Computed values

Q: What does DFT-r2SCAN give for Rh<sub>5</sub>Pt<sub>7</sub> (P-1, #2)?
A: The D(E<sub>F</sub>) with spin-orbit interaction is 1.50 per eV per atom and the atomisation energy per atom including spin-orbit effects is 5.22 eV atom⁻¹.

Task: estimate the DFT-r2SCAN result for KBaHg<sub>4</sub> (Imm2, #44).
Answer: D(E<sub>F</sub>) with spin-orbit interaction 0.71 per eV per atom

Q: What does DFT-r2SCAN give for NiCu<sub>4</sub>Au<sub>3</sub> (I4/mmm, #139)?
A: The D(E<sub>F</sub>) with spin-orbit interaction is 0.31 per eV per atom.

Q: What does DFT-r2SCAN give for MnIrGa (Pnma, #62)?
A: The D(E<sub>F</sub>) with spin-orbit interaction is 0.34 per eV per atom.

Task: estimate the DFT-r2SCAN result for Ti<sub>4</sub>TaGe<sub>3</sub> (I4/mcm, #140).
Answer: D(E<sub>F</sub>) with spin-orbit interaction 0.68 per eV per atom

Task: estimate the DFT-r2SCAN result for Hf<sub>2</sub>Ir<sub>2</sub>Al (Immm, #71).
Answer: D(E<sub>F</sub>) with spin-orbit interaction 0.61 per eV per atom and atomisation energy per atom including spin-orbit effects 6.64 eV atom⁻¹

Task: estimate the DFT-r2SCAN result for Ti<sub>2</sub>MoAu<sub>2</sub> (Cmmm, #65).
Answer: D(E<sub>F</sub>) with spin-orbit interaction 0.56 per eV per atom

Q: What does DFT-r2SCAN give for SrPdAuAl<sub>2</sub> (P4/nmm, #129)?
A: The D(E<sub>F</sub>) with spin-orbit interaction is 0.40 per eV per atom.

Q: What does r2SCAN+U+rVV10 give for CuMn<sub>3</sub>I<sub>8</sub> (C2/m, #12)?
A: The D(E<sub>F</sub>) with spin-orbit interaction is 0.26 per eV per atom.

Q: What does DFT-r2SCAN give for La8AuSn2 (C2/m)?
A: The D(E<sub>F</sub>) with spin-orbit interaction is 1.01 per eV per atom.

Task: estimate the DFT-r2SCAN result for Ta3Nb7 (C2/m).
Answer: D(E<sub>F</sub>) with spin-orbit interaction 1.34 per eV per atom and atomisation energy per atom including spin-orbit effects 6.70 eV atom⁻¹

Task: estimate the DFT-r2SCAN result for Sr3PdPt8 (R-3m).
Answer: D(E<sub>F</sub>) with spin-orbit interaction 0.61 per eV per atom

Task: estimate the DFT-r2SCAN result for SrMg2Sn (P4/nmm).
Answer: D(E<sub>F</sub>) with spin-orbit interaction 0.20 per eV per atom

Q: What does DFT-r2SCAN give for Y<sub>2</sub>RhSb (Amm2, #38)?
A: The D(E<sub>F</sub>) with spin-orbit interaction is 0.31 per eV per atom.

Task: estimate the DFT-r2SCAN result for FeCo<sub>2</sub>Pt (I-4m2, #119).
Answer: D(E<sub>F</sub>) with spin-orbit interaction 0.73 per eV per atom and atomisation energy per atom including spin-orbit effects 4.89 eV atom⁻¹

Task: estimate the DFT-r2SCAN result for Ba<sub>3</sub>Ag<sub>2</sub>Sn<sub>9</sub> (Immm, #71).
Answer: D(E<sub>F</sub>) with spin-orbit interaction 0.24 per eV per atom

Q: What does DFT-r2SCAN give for Hf<sub>2</sub>FePt (P4/mmm, #123)?
A: The D(E<sub>F</sub>) with spin-orbit interaction is 0.58 per eV per atom and the atomisation energy per atom including spin-orbit effects is 6.08 eV atom⁻¹.

Task: estimate the r2SCAN+rVV10 result for LaMg<sub>5</sub>Sb<sub>4</sub> (P-3m1, #164).
Answer: D(E<sub>F</sub>) with spin-orbit interaction 0.25 per eV per atom

Task: estimate the DFT-r2SCAN result for Ca<sub>2</sub>Pt<sub>3</sub>Ga<sub>5</sub> (Ibam, #72).
Answer: D(E<sub>F</sub>) with spin-orbit interaction 0.31 per eV per atom

Task: estimate the DFT-r2SCAN result for Y<sub>4</sub>Mg<sub>3</sub>Ir (P4/mmm, #123).
Answer: D(E<sub>F</sub>) with spin-orbit interaction 0.80 per eV per atom and atomisation energy per atom including spin-orbit effects 3.78 eV atom⁻¹

Task: estimate the DFT-r2SCAN result for NdOs<sub>2</sub> Laves phase.
Answer: D(E<sub>F</sub>) with spin-orbit interaction 0.97 per eV per atom

Q: What does DFT-r2SCAN give for Sr<sub>2</sub>Pt<sub>4</sub>BiSb<sub>3</sub> (P-4m2, #115)?
A: The D(E<sub>F</sub>) with spin-orbit interaction is 0.39 per eV per atom.

Task: estimate the r2SCAN+rVV10 result for Sr<sub>4</sub>SnSbO (Cmcm, #63).
Answer: D(E<sub>F</sub>) with spin-orbit interaction 0.49 per eV per atom

Task: estimate the DFT-r2SCAN result for ScIr4Sn6 (I-42m).
Answer: D(E<sub>F</sub>) with spin-orbit interaction 0.28 per eV per atom